First-principles data

Ba3CeRe2N8 [P-3m1]
functional: DFT-r2SCAN
electron mass (in the ab plane): 26 m_e

ZnVO3F [P21/m]
functional: DFT-r2SCAN
electron mass (along b): 3.3 m_e
electron mass (at 2° from [10−1]): 5.1 m_e
electron mass (along [101]): 18 m_e

K2PbSc2O6 [C2/m]
functional: DFT-r2SCAN
electron mass (along b): 0.69 m_e
electron mass (at 5° from a): 0.73 m_e
electron mass (at 5° from the normal to the ab plane): 1.4 m_e

TiAmSrO4 [I4mm, tetragonal]
functional: r²SCAN+U
electron mass (in the ab plane): 1.3 m_e